Computed values

r²SCAN gives ZnIrNbO6 in P42nm a m$_e$* of 3.80 m₀.
r²SCAN+rVV10 predicts that P-421m BaS3(100) on Fm-3m Rb2TeCl6(111) has an ideal work of separation of 0.259 J/m², a shortest interatomic distance across the interface of 3.18 Å and a potential step due to the interface dipole of 1.06 eV.
r²SCAN predicts that hexagonal Ti$_4$GeC$_2$As in P-6m2 has an intensity reflection coefficient at 450 nm of 46 %, an intensity reflection coefficient at 550 nm of 47 %, an intensity reflection coefficient at 633 nm of 48 % and an intensity reflection coefficient at 650 nm of 50 %.
r²SCAN predicts that GaSiO3 in P-31m has a bulk modulus B of 159 GPa.
HSE06 predicts that a defect pair of a substitutional P atom and a C interstitial in c-silicon has a pair binding energy (E$_F$ at the VBM, positive if bound) of -0.04 eV, a pair binding energy (E$_F$ at midgap, positive if bound) of 0.60 eV, a pair binding energy (E$_F$ at the CBM, positive if bound) of 1.47 eV and a pair binding energy (neutral pair from neutral constituents, positive if bound) of 1.17 eV.
r²SCAN gives a (01-15)-oriented surface of rhombohedral barium calcium vanadium oxide BaCa$_2$V$_2$O$_8$ in R-3 (outermost layer O, subsurface O and O) a surface energy of 0.63 J/m².
r²SCAN+U gives Na3Mo(PO4)2 in P-3m1 a formation energy per atom of -2.40 eV per atom.
PBEsol predicts that monoclinic Bi$_3$Sr$_6$IBr$_2$ in C2/m (remark: without LO-TO splitting) has a top zone-centre optical mode of 133 cm^-1.
r²SCAN gives rhombohedral lanthanum thorium zirconium nitride La$_6$ThZr$_7$N$_{14}$ in R-3 a V/N of 14.6 A^3/atom.
MS-PBEl gives U2CoS5 in C2/c a mean density of states in a window of roughly ±0.4 eV centred on E$_F$ of 1.153 states/eV per atom, a spin polarisation near the Fermi level of 97.33 % and a largest on-site spin moment of 1.914 μB.
r²SCAN predicts that Li2CdGeS4 in Pmn21 has an rms vibrational amplitude of Ge in the a direction at 298 K of 0.098 Å, an rms displacement of Ge along the b axis at 298 K of 0.104 Å, a √⟨u_c²⟩ of Ge at 298 K of 0.103 Å, an rms vibrational amplitude of S in the a direction at 298 K of 0.115 Å, an rms displacement of S along the b axis at 298 K of 0.117 Å and a √⟨u_c²⟩ of S at 298 K of 0.117 Å.
r²SCAN gives hexagonal scandium gold zinc carbide Sc$_4$AuZnC$_2$ in P-6m2 a magnetization of 0.021 T and an electron spin polarisation at ε$_F$ of -43 %.